Computed values

* skutterudite iridium triphosphide [Im-3, cubic]: r²SCAN Vzz at the P nucleus -6.31 ×10²¹ V/m², P quadrupolar asymmetry parameter ηQ 0.69